First-principles data

Formula, Symmetry, Case, Theory, Result
Fe3Rh2Pt3, Immm, -, DFT-r2SCAN, DOS at the Fermi level 0.65 per eV per atom
famatinite-type In3GaAs4, -, -, DFT-r2SCAN, unit-cell edge length a 6.000 Å; c 11.98 Å
PaOBrCl, R3m, -, DFT-HSE06, calculated band gap of the monolayer 2.13 eV
InBiTeSe, R3m, 1 + 1 superlattice, DFT (LDA), formation energy -0.3 eV per atom
ZnInAsTe, R3m, -, r2SCAN+rVV10, bulk modulus B 56 GPa
CuPt-ordered GaAlAs2, R3m, electrons, r2SCAN+SOC, maximum power factor divided by relaxation time at 300 K with a Seebeck coefficient magnitude of at least 100 μV/K 1.2 ×10¹⁰ W/(m K² s); maximum power factor divided by relaxation time at 600 K with a Seebeck coefficient magnitude of at least 100 μV/K 40 ×10¹⁰ W/(m K² s)
La3GaO6, Cmc21, -, "r2SCAN+rVV10, for one domain at 0 K", absolute c-axis piezoelectric strain coefficient d33 0.5 pC/N
Mg4In2N, I41/amd, -, MACE-MPA-0 (machine-learned potential), formation energy -0.3 eV per atom
Pb5HgTe6, C2/m, -, PET-MAD-S 1.6 (machine-learned potential), frequency of the lowest Γ-point optical mode (negative values denote imaginary frequencies) 20.40 1/cm
Hg4Cd30Te, P3, -, DFT-r2SCAN, formation energy 0.0 eV per atom
Ca3PtSi3, C2/m, -, DFT-r2SCAN, single-crystal elastic constant C11 116 GPa; single-crystal elastic constant C12 38.9 GPa; single-crystal elastic constant C13 37.0 GPa; single-crystal elastic constant C22 143 GPa; single-crystal elastic constant C23 42.0 GPa; single-crystal elastic constant C33 138 GPa
SbSe2, Cmc21, -, r2SCAN+rVV10, density 5.80 g/cc; decomposition energy (negative if stable) 16 meV/atom; E_coh per atom 2.96 eV per atom
GdNiSn, Pnma, -, DFT-r2SCAN, total DOS at the Fermi energy calculated with SOC 0.63 per eV per atom
Sr2RuGa3, P63/mmc, -, DFT-r2SCAN, average volume per atom 22 Å³/atom
Sc4Mg3Pt, P4/mmm, -, DFT-r2SCAN, single-crystal elastic constant C11 104 GPa; single-crystal elastic constant C12 50.6 GPa; single-crystal elastic constant C13 54.1 GPa; single-crystal elastic constant C33 61.7 GPa; single-crystal elastic constant C44 52.5 GPa; single-crystal elastic constant C66 47.5 GPa
YScSn, I4/mmm, -, DFT-r2SCAN, rigidity modulus 42.1 GPa; modulus of elasticity 105 GPa; Poisson's ratio (μ) 0.24; density 5.25 g/cc; hydrostatic bulk modulus 67.5 GPa; universal elastic anisotropy (AU) 0.30